Calculated properties

According to r²SCAN, ordered Ta0.5Nb0.5Co2 in F-43m has a mean net atomic charge of Ta from Bader analysis of 0.91 e, a mean net atomic charge of Nb from Bader analysis of 0.89 e and a mean net atomic charge of Co from Bader analysis of -0.45 e. At the r2SCAN+U level, TlMoF4 in C2/c shows a mean net atomic charge of Tl from Bader analysis of 0.88 e, a mean net atomic charge of Mo from Bader analysis of 2.19 e and a mean net atomic charge of F from Bader analysis of -0.77 e. According to r²SCAN, Na2LiAs in P63/mmc has a mean net atomic charge of Na from Bader analysis of 0.78 e, a mean net atomic charge of Li from Bader analysis of 0.86 e and a mean net atomic charge of As from Bader analysis of -2.42 e. At the r2SCAN+rVV10 level, MgN2Cl2 in C2/m shows a mean net atomic charge of Mg from Bader analysis of 1.74 e, a mean net atomic charge of N from Bader analysis of 0.00 e and a mean net atomic charge of Cl from Bader analysis of -0.86 e. According to r²SCAN, CaLaAg2 in P4/mmm has a mean net atomic charge of Ca from Bader analysis of 1.35 e, a mean net atomic charge of La from Bader analysis of 1.26 e and a mean net atomic charge of Ag from Bader analysis of -1.30 e. At the r²SCAN level, Y2CrZnAs2O2 in P-4m2 shows a mean net atomic charge of Y from Bader analysis of 2.14 e, a mean net atomic charge of Cr from Bader analysis of 0.82 e, a mean net atomic charge of Zn from Bader analysis of 0.38 e, a mean net atomic charge of As from Bader analysis of -1.31 e and a mean net atomic charge of O from Bader analysis of -1.43 e. According to r²SCAN, Ta6MnRu in I4/mmm has a mean net atomic charge of Ta from Bader analysis of 0.33 e, a mean net atomic charge of Mn from Bader analysis of -0.51 e and a mean net atomic charge of Ru from Bader analysis of -1.47 e. At the r²SCAN level, K3SnF9 in C2/c shows a mean net atomic charge of K from Bader analysis of 0.91 e, a mean net atomic charge of Sn from Bader analysis of 2.83 e and a mean net atomic charge of F from Bader analysis of -0.62 e. At the r2SCAN+rVV10 level, La7ReBr12 in R-3 shows a mean net atomic charge of La from Bader analysis of 1.60 e, a mean net atomic charge of Re from Bader analysis of -2.35 e and a mean net atomic charge of Br from Bader analysis of -0.74 e. At the r²SCAN level, NbNi4Zn3 in R-3m shows a mean net atomic charge of Nb from Bader analysis of 1.17 e, a mean net atomic charge of Ni from Bader analysis of -0.42 e and a mean net atomic charge of Zn from Bader analysis of 0.17 e. At the r²SCAN level, BaZn2Al6 in P4/mmm shows a mean net atomic charge of Ba from Bader analysis of 1.16 e, a mean net atomic charge of Zn from Bader analysis of -0.72 e and a mean net atomic charge of Al from Bader analysis of 0.05 e. According to r²SCAN, BaNi2In in R-3m has a mean net atomic charge of Ba from Bader analysis of 1.17 e, a mean net atomic charge of Ni from Bader analysis of -0.53 e and a mean net atomic charge of In from Bader analysis of -0.11 e. At the r2SCAN+U level, CoGa2IrO8 in Cmmm shows a mean net atomic charge of Co from Bader analysis of 1.72 e, a mean net atomic charge of Ga from Bader analysis of 2.04 e, a mean net atomic charge of Ir from Bader analysis of 2.26 e and a mean net atomic charge of O from Bader analysis of -1.01 e. At the r²SCAN level, Y5InAl2 in I4/mcm shows a mean net atomic charge of Y from Bader analysis of 1.35 e, a mean net atomic charge of In from Bader analysis of -2.61 e and a mean net atomic charge of Al from Bader analysis of -2.05 e. According to r²SCAN, LaCrO4Cl in C2/m has a mean net atomic charge of La from Bader analysis of 2.26 e, a mean net atomic charge of Cr from Bader analysis of 2.22 e, a mean net atomic charge of Cl from Bader analysis of -0.71 e and a mean net atomic charge of O from Bader analysis of -0.94 e. At the r²SCAN level, Rb2TaPo3O12 in R-3m shows a mean net atomic charge of Rb from Bader analysis of 0.92 e, a mean net atomic charge of Ta from Bader analysis of 3.04 e, a mean net atomic charge of Po from Bader analysis of 2.95 e and a mean net atomic charge of O from Bader analysis of -1.15 e. According to r2SCAN+rVV10, C23H12OS2 in C2 has a mean net atomic charge of C from Bader analysis of -0.01 e, a mean net atomic charge of H from Bader analysis of 0.08 e, a mean net atomic charge of O from Bader analysis of -1.18 e and a mean net atomic charge of S from Bader analysis of 0.25 e. At the r2SCAN+rVV10 level, RbBeCl3 in C2/m shows a mean net atomic charge of Rb from Bader analysis of 0.88 e, a mean net atomic charge of Be from Bader analysis of 1.72 e and a mean net atomic charge of Cl from Bader analysis of -0.87 e. At the r²SCAN level, ScAgGe in P-62m shows a mean net atomic charge of Sc from Bader analysis of 1.58 e, a mean net atomic charge of Ag from Bader analysis of -0.49 e and a mean net atomic charge of Ge from Bader analysis of -1.09 e. At the r2SCAN+rVV10 level, NaSn2SbBr8 in P2/m shows a mean net atomic charge of Na from Bader analysis of 0.88 e, a mean net atomic charge of Sn from Bader analysis of 1.21 e, a mean net atomic charge of Sb from Bader analysis of 1.43 e and a mean net atomic charge of Br from Bader analysis of -0.59 e. At the r²SCAN level, ScMg2Ir in Cmcm shows a mean net atomic charge of Sc from Bader analysis of 1.46 e, a mean net atomic charge of Mg from Bader analysis of 1.40 e and a mean net atomic charge of Ir from Bader analysis of -4.26 e. At the r2SCAN+rVV10 level, SrB2Se6 in Cmce shows a mean net atomic charge of Sr from Bader analysis of 1.57 e, a mean net atomic charge of B from Bader analysis of 0.87 e and a mean net atomic charge of Se from Bader analysis of -0.55 e. At the r²SCAN level, NH4NaLi2(SO4)2 in C2 shows a mean net atomic charge of Na from Bader analysis of 0.91 e, a mean net atomic charge of Li from Bader analysis of 0.91 e, a mean net atomic charge of N from Bader analysis of -1.17 e, a mean net atomic charge of H from Bader analysis of 0.51 e, a mean net atomic charge of S from Bader analysis of 4.09 e and a mean net atomic charge of O from Bader analysis of -1.47 e. At the r²SCAN level, CoPt12In3 in P4/mmm shows a mean net atomic charge of Co from Bader analysis of 0.80 e, a mean net atomic charge of Pt from Bader analysis of -0.35 e and a mean net atomic charge of In from Bader analysis of 1.14 e. At the r²SCAN level, AuBe5-type LuCu5 shows a mean net atomic charge of Lu from Bader analysis of 1.61 e and a mean net atomic charge of Cu from Bader analysis of -0.32 e. According to r2SCAN+rVV10, Cs2HgTaBr6 in Pmmn has a mean net atomic charge of Cs from Bader analysis of 0.87 e, a mean net atomic charge of Hg from Bader analysis of 0.00 e, a mean net atomic charge of Ta from Bader analysis of 2.06 e and a mean net atomic charge of Br from Bader analysis of -0.63 e. At the r2SCAN+U level, K3CeBr6 in P21/c shows a mean net atomic charge of K from Bader analysis of 0.86 e, a mean net atomic charge of Ce from Bader analysis of 2.00 e and a mean net atomic charge of Br from Bader analysis of -0.76 e. At the r2SCAN+rVV10 level, ordered Sr0.625Ca0.375Te in R-3m shows a mean net atomic charge of Sr from Bader analysis of 1.48 e, a mean net atomic charge of Ca from Bader analysis of 1.49 e and a mean net atomic charge of Te from Bader analysis of -1.48 e. According to r2SCAN+rVV10, GaGeS in R-3m has a mean net atomic charge of Ga from Bader analysis of 0.99 e, a mean net atomic charge of Ge from Bader analysis of -0.10 e and a mean net atomic charge of S from Bader analysis of -0.89 e. According to r2SCAN+rVV10, C10H16I2N4S2Zn in P-1 has a mean net atomic charge of N from Bader analysis of -1.32 e, a mean net atomic charge of H from Bader analysis of 0.08 e, a mean net atomic charge of Zn from Bader analysis of 1.03 e, a mean net atomic charge of C from Bader analysis of 0.37 e, a mean net atomic charge of S from Bader analysis of 0.18 e and a mean net atomic charge of I from Bader analysis of -0.57 e. According to r²SCAN, ScAlSi in P-62m has a mean net atomic charge of Sc from Bader analysis of 1.42 e, a mean net atomic charge of Al from Bader analysis of 1.27 e and a mean net atomic charge of Si from Bader analysis of -2.69 e. At the r²SCAN level, MnPd3Au2 in Cmmm shows a mean net atomic charge of Mn from Bader analysis of 1.04 e, a mean net atomic charge of Pd from Bader analysis of -0.15 e and a mean net atomic charge of Au from Bader analysis of -0.29 e.